First-principles data

r²SCAN run on Zr₄BN₂ in C2/m, monoclinic, (001)-oriented surface (remark: on (001), next to Zr) finished: adsorption energy ΔE_ads of H₂O dissociated into neighboring fragments, calculated with r2SCAN = -3.18 eV